Calculated properties

Task: estimate the r²SCAN result for Ga1 Zr3 (space group No. 221).
Answer: magnetic moment 0.00 μB per formula unit

Task: estimate the r²SCAN result for Mg4 S3 Te1 (space group No. 31).
Answer: total spin moment 0.00 μB/formula unit

Q: What does PBE give for Al1 C2 Ga1 Mn6 (space group No. 123) (remark: other calculations of this phase find no net moment)?
A: The total spin moment is 8.05 μB/formula unit.

Task: estimate the r²SCAN result for Zr3Pb2N2 (space group P-3m1).
Answer: total spin moment per formula unit 0.00 μB